Crystal & Space group & Theory & Result \\
\hline
La$_2$Ru$_2$Al & Cmce & r2SCAN & convex hull distance ΔE$_{hull}$ 30 meV per atom; cohesive energy per atom 5.26 eV/atom; density of states at the Fermi energy 0.58 per eV per atom; γ$_{bare}$ 6.80 mJ/(mol K²); density 7.60 g/cm³ \\
NbRhGa2 & P4/mmm & r2SCAN & convex hull distance ΔE$_{hull}$ 72 meV per atom; cohesive energy per atom 4.90 eV/atom; density of states at the Fermi energy 0.39 per eV per atom; γ$_{bare}$ 3.68 mJ/(mol K²); density 9.32 g/cm³ \\
Sc$_4$C$_2$AsS & P$\bar{6}$m2 & r2SCAN & convex hull distance ΔE$_{hull}$ 64 meV per atom; cohesive energy per atom 5.91 eV/atom; density of states at the Fermi energy 0.12 per eV per atom; γ$_{bare}$ 2.24 mJ/(mol K²); density 4.08 g/cm³ \\
ScZr3Ru4 & Pmmm & r2SCAN & convex hull distance ΔE$_{hull}$ 1 meV per atom; cohesive energy per atom 6.52 eV/atom; density of states at the Fermi energy 0.25 per eV per atom; γ$_{bare}$ 4.72 mJ/(mol K²); density 8.78 g/cm³ \\
BaPt6Ga12 & R-3m & r2SCAN & convex hull distance ΔE$_{hull}$ 39 meV per atom; cohesive energy per atom 4.33 eV/atom; density of states at the Fermi energy 0.22 per eV per atom; γ$_{bare}$ 9.7 mJ/(mol K²); density 10.7 g/cm³; ΔE$_f$ with SOC -0.622 eV/atom \\
Co$_2$AlSi & P4/mmm & r2SCAN & convex hull distance ΔE$_{hull}$ 9 meV per atom; cohesive energy per atom 4.94 eV/atom; density of states at the Fermi energy 0.24 per eV per atom; γ$_{bare}$ 2.28 mJ/(mol K²); density 6.64 g/cm³ \\
VMnAlC & P$\bar{3}$m1 & r2SCAN & convex hull distance ΔE$_{hull}$ 65 meV per atom; cohesive energy per atom 5.18 eV/atom; density of states at the Fermi energy 0.45 per eV per atom; γ$_{bare}$ 4.20 mJ/(mol K²); density 5.20 g/cm³ \\
La2NiCuGe4 & Amm2 & r2SCAN & convex hull distance ΔE$_{hull}$ 0.0 meV per atom; cohesive energy per atom 4.74 eV/atom; density of states at the Fermi energy 0.28 per eV per atom; γ$_{bare}$ 5.36 mJ/(mol K²); density 7.28 g/cm³ \\
TiW$_4$Cr & C2/m & r2SCAN & convex hull distance ΔE$_{hull}$ 89 meV per atom; cohesive energy per atom 6.66 eV/atom; density of states at the Fermi energy 0.50 per eV per atom; γ$_{bare}$ 7.08 mJ/(mol K²); density 15.24 g/cm³; ΔE$_f$ with SOC 0.031 eV/atom \\
La2RuIn & Cmcm & r2SCAN & convex hull distance ΔE$_{hull}$ 74 meV per atom; cohesive energy per atom 4.57 eV/atom; density of states at the Fermi energy 0.96 per eV per atom; γ$_{bare}$ 9.08 mJ/(mol K²); density 7.10 g/cm³ \\
YFe4Sn6 & I-42m & r2SCAN & convex hull distance ΔE$_{hull}$ 158 meV per atom; cohesive energy per atom 3.87 eV/atom; density of states at the Fermi energy 0.36 per eV per atom; γ$_{bare}$ 9.3 mJ/(mol K²); density 7.53 g/cm³; ΔE$_f$ with SOC -0.015 eV/atom \\
Ni$_8$GeSi$_2$ & Immm & r2SCAN & convex hull distance ΔE$_{hull}$ 32 meV per atom; cohesive energy per atom 4.95 eV/atom; density of states at the Fermi energy 0.42 per eV per atom; γ$_{bare}$ 11.0 mJ/(mol K²); density 8.18 g/cm³ \\
ordered Zr$_{0.25}$Ti$_{0.75}$Ni$_3$ & P4/mmm & r2SCAN & convex hull distance ΔE$_{hull}$ 31 meV per atom; cohesive energy per atom 5.15 eV/atom; density of states at the Fermi energy 0.19 per eV per atom; γ$_{bare}$ 1.80 mJ/(mol K²); density 8.29 g/cm³ \\
Ba2Pd5Ge3 & Ibam & r2SCAN & convex hull distance ΔE$_{hull}$ 62 meV per atom; cohesive energy per atom 4.27 eV/atom; density of states at the Fermi energy 0.58 per eV per atom; γ$_{bare}$ 13.6 mJ/(mol K²); density 8.04 g/cm³ \\
Ag$_3$Au$_6$Ga & P2$_1$/m & r2SCAN & convex hull distance ΔE$_{hull}$ 29 meV per atom; cohesive energy per atom 3.27 eV/atom; density of states at the Fermi energy 0.28 per eV per atom; γ$_{bare}$ 6.6 mJ/(mol K²); density 15.06 g/cm³; ΔE$_f$ with SOC -0.071 eV/atom \\
Sc$_6$CP$_2$ & P2$_1$/c & r2SCAN & convex hull distance ΔE$_{hull}$ 0.0 meV per atom; cohesive energy per atom 5.27 eV/atom; density of states at the Fermi energy 0.52 per eV per atom; γ$_{bare}$ 11.16 mJ/(mol K²); density 3.40 g/cm³ \\
ReCl$_6$ & R$\bar{3}$ & r2SCAN+rVV10 & convex hull distance ΔE$_{hull}$ 0.0 meV per atom; cohesive energy per atom 3.08 eV/atom; density of states at the Fermi energy 0.50 per eV per atom; γ$_{bare}$ 8.19 mJ/(mol K²); density 3.99 g/cm³; ΔE$_f$ with SOC -0.804 eV/atom \\
Hf2VPt9 & P4/mmm & r2SCAN & convex hull distance ΔE$_{hull}$ 12 meV per atom; cohesive energy per atom 6.64 eV/atom; density of states at the Fermi energy 0.36 per eV per atom; γ$_{bare}$ 10.3 mJ/(mol K²); density 19.07 g/cm³; ΔE$_f$ with SOC -0.906 eV/atom \\
Ti$_{10}$Ga$_3$As$_3$ & P$\bar{6}$2m & r2SCAN & convex hull distance ΔE$_{hull}$ 2 meV per atom; cohesive energy per atom 4.76 eV/atom; density of states at the Fermi energy 0.55 per eV per atom; γ$_{bare}$ 20.6 mJ/(mol K²); density 5.92 g/cm³ \\
Sc$_2$Cr$_4$Ni$_3$C$_3$ & C2/c & r2SCAN & convex hull distance ΔE$_{hull}$ 16 meV per atom; cohesive energy per atom 5.15 eV/atom; density of states at the Fermi energy 0.63 per eV per atom; γ$_{bare}$ 17.8 mJ/(mol K²); density 6.18 g/cm³ \\
CaMgBi$_3$ & Pbcm & r2SCAN+rVV10 & convex hull distance ΔE$_{hull}$ 109 meV per atom; cohesive energy per atom 2.77 eV/atom; density of states at the Fermi energy 0.48 per eV per atom; γ$_{bare}$ 5.65 mJ/(mol K²); density 7.87 g/cm³; ΔE$_f$ with SOC -0.421 eV/atom \\
Rb$_3$AgMn$_2$Br$_9$ & P$\bar{3}$m1 & r2SCAN+U+rVV10 & convex hull distance ΔE$_{hull}$ 18 meV per atom; density of states at the Fermi energy 0.13 per eV per atom; γ$_{bare}$ 4.5 mJ/(mol K²); density 4.39 g/cm³ \\
Sc$_4$InSiN$_2$ & P$\bar{6}$m2 & r2SCAN & convex hull distance ΔE$_{hull}$ 108 meV per atom; cohesive energy per atom 5.44 eV/atom; density of states at the Fermi energy 0.42 per eV per atom; γ$_{bare}$ 7.92 mJ/(mol K²); density 4.53 g/cm³ \\
Sc$_2$Ag$_4$Zn$_3$ & Fmmm & r2SCAN & convex hull distance ΔE$_{hull}$ 0.0 meV per atom; cohesive energy per atom 2.94 eV/atom; density of states at the Fermi energy 0.53 per eV per atom; γ$_{bare}$ 11.34 mJ/(mol K²); density 7.79 g/cm³ \\
Rh$_2$Ga & I4/mmm & r2SCAN & convex hull distance ΔE$_{hull}$ 78 meV per atom; cohesive energy per atom 4.98 eV/atom; density of states at the Fermi energy 1.19 per eV per atom; γ$_{bare}$ 8.46 mJ/(mol K²); density 11.13 g/cm³ \\
Cu$_3$Si & I4/mmm & r2SCAN & convex hull distance ΔE$_{hull}$ 36 meV per atom; cohesive energy per atom 4.13 eV/atom; density of states at the Fermi energy 0.29 per eV per atom; γ$_{bare}$ 2.72 mJ/(mol K²); density 7.82 g/cm³ \\
PdAg & Fd$\bar{3}$m & r2SCAN & convex hull distance ΔE$_{hull}$ 0.0 meV per atom; cohesive energy per atom 3.56 eV/atom; density of states at the Fermi energy 0.53 per eV per atom; γ$_{bare}$ 2.50 mJ/(mol K²); density 11.17 g/cm³ \\
Sc$_5$Ni$_2$Ga$_5$ & C2/m & r2SCAN & convex hull distance ΔE$_{hull}$ 34 meV per atom; cohesive energy per atom 4.29 eV/atom; density of states at the Fermi energy 0.71 per eV per atom; γ$_{bare}$ 20.2 mJ/(mol K²); density 5.51 g/cm³ \\
AcIrSbO & P4/nmm & r2SCAN & convex hull distance ΔE$_{hull}$ 12 meV per atom; cohesive energy per atom 5.90 eV/atom; density of states at the Fermi energy 0.32 per eV per atom; γ$_{bare}$ 3.04 mJ/(mol K²); density 10.79 g/cm³; ΔE$_f$ with SOC -1.881 eV/atom \\
V$_2$MnFe & P4/mmm & r2SCAN & convex hull distance ΔE$_{hull}$ 14 meV per atom; cohesive energy per atom 4.46 eV/atom; density of states at the Fermi energy 0.40 per eV per atom; γ$_{bare}$ 3.80 mJ/(mol K²); density 6.67 g/cm³ \\
PdCu$_6$Au & P$\bar{6}$m2 & r2SCAN & convex hull distance ΔE$_{hull}$ 16 meV per atom; cohesive energy per atom 3.92 eV/atom; density of states at the Fermi energy 0.27 per eV per atom; γ$_{bare}$ 5.04 mJ/(mol K²); density 11.19 g/cm³; ΔE$_f$ with SOC -0.069 eV/atom \\
V$_5$Cu$_4$Si$_4$ & I4/m & r2SCAN & convex hull distance ΔE$_{hull}$ 58 meV per atom; cohesive energy per atom 4.79 eV/atom; density of states at the Fermi energy 0.43 per eV per atom; γ$_{bare}$ 13.1 mJ/(mol K²); density 6.30 g/cm³ \\